Computed values

When CeSiTc in #62 is calculated with r2SCAN, the real part ε1 of the complex permittivity for 633 nm light is 2.4 and the imaginary permittivity ε″ at 633 nm is 24.
When Cd₅Ni₄Pd₂Zn in #139 (at a pressure of 3 GPa) is calculated with r2SCAN, the lowest zone-center optical phonon frequency (negative if imaginary) is 77.14 cm-1.
When BeMgTe₂ in #115 is calculated with r2SCAN+rVV10 and r2SCAN, the hole polaron coupling constant (Froehlich alpha) is 0.664, the binding energy of the hole polaron is 29 meV, the hole-polaron mass m_pol is 0.62 m_e and the average longitudinal optical (LO) phonon energy is 44 meV.
When Na2AgF3 in Immm is calculated with HSE06+BSE, the binding energy of the lowest zero-momentum exciton is 1.900 eV.
We ran r2SCAN+rVV10 on a Na (100)/Ba₂PdF₆ (100) junction (remark: this method failed a lab check: work of separation) and found that its interfacial work of separation is 0.813 J m⁻².
When AlInS₃ in #194 (-1% equibiaxial strain in (10-10)) is calculated with PBEsol (remark: doubtful), the harmonic mean of the directional hole effective masses is 0.685 m_e.
When holes in Ta12WO33 in C2 is calculated with HSE06 + SOC (remark: The holes are so heavy that they may hop rather than move in bands, which the calculation assumes), the peak relaxation-time-normalized power factor at 300 K is 3.1 ×10¹⁰ W/(m K² s), the peak relaxation-time-normalized power factor at 600 K is 4.6 ×10¹⁰ W/(m K² s) and the peak relaxation-time-normalized power factor at 900 K is 5.2 ×10¹⁰ W/(m K² s).
When V(Cl) in actinium chloride in #176 is calculated with r2SCAN+rVV10 with HSE06 band edges, the E_ZPL (hole capture, initial charge 0) is 4.75 eV, the mean phonon energy of the q → q + 1 hole-capture transition with q = 0 is 17 meV and the PL band maximum ħω_max for radiative capture of a VBM hole in charge state 0 is 3.65 eV.
We ran r2SCAN on As₃Be₂PSn₂ in #5 and found that its maximum phonon frequency is 555 cm-1, its highest zone-centre LO frequency is 555 cm-1, its ⟨ωph⟩ is 254 cm-1, its Debye temp. (from avg. phonon frequency) is 487 K, its widest phononic band gap is 121 cm-1 and its ZPVE is 47.2 meV/atom.
When ordered CsI₀.₂Br₀.₈ in #139 is calculated with r2SCAN+rVV10, the minimum Cs–Br interatomic distance is 3.58 Å and the minimum Cs–I interatomic distance is 3.67 Å.
When neutral V(Sr) in Rh₆SbSn₃Sr in #187 (Sr-rich conditions) is calculated with r2SCAN, the formation energy is 3.2 eV.
We ran r2SCAN on ZrTaCoSi2 in I-4m2 and found that its theoretical density is 8.106 g cm⁻³, its mean distance to the closest neighbouring atom is 2.499 Å, its cell parameter a is 3.802 Å, its lattice parameter c is 10.97 Å and its average distance from the Ta site to its 8 nearest neighbors is 2.584 Å.